First-principles data

## Al2(CN2)3 (R-3c, #167), for T = 600 K
DFT (r2SCAN) results
size of cubic forces relative to harmonic forces in per cent for classical thermal motion: 19
four-phonon percentage of the total scattering rate of heat-carrying phonons: 25
percent of lattice heat conduction due to interband phonon tunneling: 16

## Ti2Se (Pnma), at 300 K
DFT (r2SCAN) results
size of cubic forces relative to harmonic forces in per cent for classical thermal motion: 15
four-phonon percentage of the total scattering rate of heat-carrying phonons: 3
percent of lattice heat conduction due to interband phonon tunneling: 4